PET-MAD-S 1.6 (machine-learned potential) run on RuV₃N (Pm3̄m) finished: ΔE_f = -0.67 eV/atom